## zinc-blende indium(III) phosphide
LAK results
unit cell volume (8 atoms): 213.5 Å³

## Ge2 H6 K1 Na1 (space group Pm, no. 6)
r2SCAN+D3(BJ)-ATM results
volume of the conventional unit cell (10 atoms): 148.1 Å³

## Al1 H2 K1 Mg3 O12 Si3 (space group P1, no. 1)
DFT (r2SCAN) results
unit cell volume (22 atoms): 249.7 Å³

## Ba3 Y1 (space group Pmm2, no. 25)
DFT (PBEsol) results
unit cell volume: 186.8 Å³
number of formula units Z: 1
volume per atom: 46.71 Å³

## Cu2Cr3IrSe8 (space group P4332)
DFT (r2SCAN) results
cell volume: 1112 Å³
number of atoms in the cell: 56

## Co3 Ni4 (space group I4/mmm, no. 139)
DFT (r2SCAN) results
cell volume (14 atoms): 148.4 Å³

## tetraindium triselenide (space group Pnnm, no. 58)
hybrid DFT (HSE06) results
unit cell volume: 804.3 Å³
number of formula units Z: 4

## B2 Nb5 Si1 (space group I4/mcm, no. 140)
DFT (r2SCAN) results
unit cell volume (32 atoms): 454.4 Å³
volume per atom: 14.20 Å³

## Sb4 Se3 Te3 (space group Immm, no. 71)
PET-OMAD-S (machine-learned potential) results
conventional cell volume: 558.9 Å³
number of formula units Z: 2

## Pb4Hf2ZrSnO12 (space group Amm2)
DFT (r2SCAN) results
cell volume V (40 atoms): 568.7 Å³

## CmBO3 (space group P212121, no. 19)
r2SCAN+rVV10 results
unit-cell volume (20 atoms): 217.4 Å³

## Ga6 Y1 (space group Pm-3m, no. 221)
PET-OMat-S (machine-learned potential) results
unit cell volume: 210.6 Å³
number of atoms in the cell: 7

## PdTe (space group Cmcm)
DFT (r2SCAN) results
cell volume V (8 atoms): 185.8 Å³

## Mn2Co4B3 (space group Pmma)
DFT (r2SCAN) results
cell volume (18 atoms): 164.9 Å³
volume per atom: 9.160 Å³

## Ga1 Ge1 N1 Sr2 (space group P21/m, no. 11)
DFT (r2SCAN) results
conventional cell volume: 233.7 Å³
number of atoms in the cell: 10
volume per atom: 23.37 Å³

## Ag1 Cd1 (space group Pm-3m, no. 221)
r2SCAN+rVV10 results
volume of the conventional unit cell (Z = 1): 36.88 Å³

## Cs2 F6 Pb1 Zn1 (space group P4mm, no. 99)
PBE0 results
unit-cell volume: 193.1 Å³
number of formula units Z: 1
volume per atom: 19.31 Å³

## Ga2 La5 (space group C2/c, no. 15)
PET-OMAD-S (machine-learned potential) results
unit-cell volume (28 atoms): 797.2 Å³

## SnSi7 (space group R3)
PET-OMat-S (machine-learned potential) results
volume of the conventional unit cell (hexagonal axes): 476.4 Å³
number of atoms in the cell: 24

## TaCr2 (space group Fd-3m)
SCAN+rVV10 results
conventional cell volume (24 atoms): 319.8 Å³
volume per atom: 13.33 Å³

## Cd7 Li5 (space group C2/m, no. 12)
DFT (r2SCAN) results
volume of the unit cell (24 atoms): 447.8 Å³

## Fe7 Ni1 (space group P4/mmm, no. 123)
PET-OMat-S (machine-learned potential) results
unit cell volume (8 atoms): 92.04 Å³

## Ag1 Pt4 Y1 (space group F-43m, no. 216)
r2SCAN+rVV10 results
volume of the conventional unit cell (Z = 4): 420.7 Å³

## D019 trititanium aluminide
DFT (PBEsol) results
cell volume (8 atoms): 129.0 Å³